With DFT-r2SCAN, we obtain for NbZr2ScO [P4/mmm, #123] an E above hull of 109 meV per atom, an energy of cohesion of 6.12 eV per atom, a density of states at the Fermi energy of 0.62 per eV per atom, a γ_bare of 7.30 mJ/(mol K²) and a D_calc of 6.31 g/cm³.

With PBEsol+DMFT, we obtain for a (001)-cut slab of W3Ta2 (slab thickness ca. 8 Å, Miller indices {100} in the underlying cubic lattice, Mo substitution at the outermost W positions) an electronic specific heat coefficient Cel/T of 17.450 mJ/(mol K²).

With r2SCAN+U, we obtain for Mn2FeF6 [P42/mnm] a constant-volume heat capacity (Cv, 50 K) of 38.7 J/(mol K), a constant-volume heat capacity (Cv, 100 K) of 101.7 J/(mol K), a constant-volume heat capacity (Cv, 200 K) of 171.0 J/(mol K), a constant-volume heat capacity (Cv, 298 K) of 196.2 J/(mol K), a constant-volume heat capacity (Cv, 600 K) of 216.9 J/(mol K) and a constant-volume heat capacity (Cv, 1000 K) of 221.4 J/(mol K).

With r2SCAN, harmonic, we obtain for Ca3TeO6 [Ia-3, #206] an ω_upper/ω_lower of the lowest phonon gap (r2SCAN, 1 if none) of 1.03, a r2SCAN ZPE of 65.9 meV per atom and a r²SCAN-calculated S_vib at 298 K of 179 J/(mol K).

Calculations on HfTiCoIn [P4mm] (-2% uniaxial strain along [110]) with PBEsol+DMFT yield an electronic specific heat coefficient Cel/T of 17.408 mJ/(mol K²).

With PBEsol+DMFT, we obtain for CdI2-type TiTe2 (uniaxial strain ∥ [1-100]: +1%) an electronic specific heat coefficient Cel/T of 3.741 mJ/(mol K²).

With DFT-r2SCAN, we obtain for Ga7PdCa2 [P-4m2, #115] an E above hull of 18 meV per atom, an energy of cohesion of 3.33 eV per atom, a density of states at the Fermi energy of 0.29 per eV per atom, a γ_bare of 6.8 mJ/(mol K²) and a D_calc of 5.80 g/cm³.

Calculations on Sn2AuPd9 [P4/mmm, #123] with PBEsol+DMFT yield an electronic specific heat coefficient Cel/T of 11.46 mJ/(mol K²).